Calculated properties

GaZrS$_2$ (P6$_3$/mmc, no. 194)
functional: r2SCAN
unit cell volume (8 atoms): 163.4 Å³

Ga$_2$NP (P3m1, no. 156)
functional: PBEsol
unit cell volume: 62.09 Å³
number of atoms in the cell: 4

Mg$_2$Al$_3$O$_6$ (I-43m, no. 217)
functional: HSE06
unit cell volume (Z = 4): 609.0 Å³

W$_6$RhNi (Pm-3, no. 200)
functional: HSE06
unit cell volume (8 atoms): 119.5 Å³

iron (Fe) (Fm-3m, no. 225)
functional: EAM (force field)
unit cell volume (4 atoms): 48.92 Å³

iodine (I) (I4/mmm, no. 139)
functional: LDA
remark: doubtful: it relaxed to a cell whose proportions differ from the given one's by over 8%
unit cell volume: 67.66 Å³
number of atoms in the cell: 2

NaInI4 (I-4)
functional: SCAN+rVV10
unit cell volume: 544.3 Å³
number of formula units Z: 2
volume per atom: 45.36 Å³

W$_4$GaS$_8$ (F-43m, no. 216)
functional: PET-OMat-S (machine-learned potential)
unit cell volume (Z = 4): 945.3 Å³

In$_5$P$_3$AsSb (R3m, no. 160)
functional: PBEsol
remark: doubtful: it relaxed to a cell whose proportions differ from the given one's by over 8%
unit cell volume (hexagonal axes, 30 atoms): 830.5 Å³

Heusler TiRu$_2$Ga (Fm-3m, no. 225)
functional: HSE06
unit cell volume: 220.6 Å³
number of atoms in the cell: 16

Pd7Se6 (P4/mmm)
functional: r2SCAN
unit cell volume: 1234 Å³
number of atoms in the cell: 65
volume per atom: 18.99 Å³

YNiRh$_2$Si$_2$ (Imma, no. 74)
functional: r2SCAN
unit cell volume: 359.5 Å³
number of formula units Z: 4

C15 ZrV2 (Fd-3m)
functional: PBEsol
unit cell volume (24 atoms): 381.7 Å³

CoCuAl (F-43m, no. 216)
functional: r2SCAN
unit cell volume: 164.5 Å³
number of atoms in the cell: 12

NaHgSb (P63mc)
functional: r²SCAN+rVV10
unit cell volume: 153.7 Å³
number of formula units Z: 2

Mg4RuRhIrAu (P2/m)
functional: PBEsol
unit cell volume (16 atoms): 242.0 Å³

LaOSe (Cmce)
functional: r2SCAN
unit cell volume (Z = 8): 504.2 Å³

LiReO3 (R3c)
functional: PBE
unit cell volume (hexagonal axes, Z = 6): 307.8 Å³

vacancy-ordered double perovskite cesium hafnium bromide
functional: r2SCAN
unit cell volume: 1321 Å³
number of formula units Z: 4

ordered AlP$_{0.75}$As$_{0.25}$ (Cm, no. 8)
functional: GFN1-xTB (tight binding)
unit cell volume (16 atoms): 342.9 Å³

Pt$_2$Ga$_3$ (C2/m, no. 12)
functional: PBEsol
unit cell volume: 162.7 Å³
number of formula units Z: 2
volume per atom: 16.27 Å³

MgAl$_2$Te$_4$ (I-4, no. 82)
functional: r²SCAN+rVV10
unit cell volume (14 atoms): 450.8 Å³
volume per atom: 32.20 Å³

RuIrGeSi (P4mm, no. 99)
functional: r2SCAN
unit cell volume: 53.93 Å³
number of formula units Z: 1
volume per atom: 13.48 Å³

In$_6$TeO$_{12}$ (R-3, no. 148)
functional: r2SCAN
unit cell volume (hexagonal axes): 701.7 Å³
number of formula units Z: 3
volume per atom: 12.31 Å³